Calculated properties

According to r²SCAN, tetragonal AgPtHf in P4/nmm, tetragonal has a resistivity times mean free path along worst axis of 27.5 ×10⁻¹⁶ Ω m².